Crystal; Space group; Method; Result
HeTi8C4; R-3m; r²SCAN; "cell volume (hexagonal axes) 493.0 Å³; number of formula units Z 3"
Au3NbSe4; P-43m; r2SCAN+rVV10; cell volume (Z = 1) 215.9 Å³
PtHf3Se7Te; P3m1; r2SCAN+rVV10; "unit-cell volume 302.5 Å³; number of formula units Z 1"
YLa2Al; P4/mmm; PBEsol; volume of the conventional unit cell (Z = 1) 116.1 Å³
Co6NbTa; P-6m2; PBEsol; "cell volume 92.77 Å³; number of formula units Z 1"
Na3NpBr6; P21/c; r2SCAN+U; "volume of the unit cell 617.6 Å³; number of atoms in the cell 20"
CuLa3N; P4/mmm; WC; volume of the conventional unit cell (Z = 1) 113.6 Å³
PtSnZrSe6; Cm; r2SCAN+rVV10; "unit cell volume 439.4 Å³; number of formula units Z 2; volume per atom 24.41 Å³"
NbCuO3; C2/m; PBE; unit cell volume (40 atoms) 580.0 Å³
InTe; Fm-3m; LDA; "unit cell volume 225.3 Å³; number of formula units Z 4; volume per atom 28.17 Å³"
Ga3Pt3Sc; R-3; PBEsol; unit cell volume (hexagonal axes, Z = 6) 682.9 Å³
PtNb4; Fmmm; HSE06; "unit cell volume 343.7 Å³; number of atoms in the cell 20"
Ga4InP5; R3m; PET-OMat-S (machine-learned potential); "unit-cell volume (hexagonal axes) 658.6 Å³; number of atoms in the cell 30; volume per atom 21.95 Å³"
SnHfSe2Te2; P-3m1; r2SCAN+D3(BJ); unit-cell volume (6 atoms) 170.1 Å³
SnZrMg2O6; Fm-3m; MACE-MPA-0 (machine-learned potential); "cell volume V (40 atoms) 540.0 Å³; volume per atom 13.50 Å³"
In2S; Pn-3m; PET-OMAD-S (machine-learned potential); cell volume (Z = 2) 220.3 Å³
VBa2O4; I4/mmm; SevenNet-l3i5 (machine-learned potential); "conventional cell volume 222.3 Å³; number of atoms in the cell 14"
ZrHf4O10; C2/m; PBE; "volume of the conventional unit cell 326.2 Å³; number of formula units Z 2"
NiSrGe2; Cmcm; r²SCAN; "unit-cell volume 315.8 Å³; number of formula units Z 4"
Ga2Ni4Sr6O17; P-6; r2SCAN+U; unit-cell volume (58 atoms) 742.4 Å³
Ta2BP; P63/mmc; r²SCAN; "unit cell volume 111.7 Å³; number of formula units Z 2"
GeSi3; Cm; GFN1-xTB (tight binding); "unit-cell volume 180.2 Å³; number of atoms in the cell 8"
Mg2ZnGa; Fm-3m; r²SCAN; unit-cell volume (16 atoms) 287.0 Å³
TiS; P63/mmc; PBEsol; "cell volume 57.15 Å³; number of atoms in the cell 4; volume per atom 14.29 Å³"